Au5Sn (R32): theory against experiment

### Band gap
| source | value | notes |
|---|---|---|
| r²SCAN+D3(BJ)-ATM+SOC | 0.00 eV | calculated |
| PBE | 0.00 eV | calculated |
| TPSS | 0.00 eV | calculated |
| HSE06 | 0.00 eV | calculated |
| HISS | 0.00 eV | calculated |
| r2SCAN | 0.00 eV | calculated |
| rev-vdW-DF2 | 0.00 eV | calculated |
| r²SCAN+rVV10 | 0.00 eV | calculated |
| vdW-DF-cx | 0.00 eV | calculated |
| revTPSS | 0.00 eV | calculated |
| LDA | 0.00 eV | calculated |
| PBEsol | 0.00 eV | calculated |
| r²SCAN+D3(BJ) | 0.00 eV | calculated |
| HISS+SOC | 0.00 eV | calculated |
| lab | 0 eV | a metal, no gap |

### Superconducting temperature
| source | value | notes |
|---|---|---|
| r²SCAN, by McMillan's formula | 0.96 K | calculated |
| r2SCAN | 0.84 K | calculated |
| r²SCAN, by Allen and Dynes formula | 0.99 K | calculated |
| isotropic Eliashberg theory in r²SCAN | 0.8 K | calculated |
| anisotropic Eliashberg theory in r²SCAN | 0.9 K | calculated |
| PBEsol with spin–orbit coupling, by McMillan's formula | 0.42 K | calculated |
| PBEsol with spin–orbit coupling, by Allen and Dynes formula | 0.43 K | calculated |
| PBEsol with spin–orbit coupling | 0.36 K | calculated |
| lab | 1.1 K | - |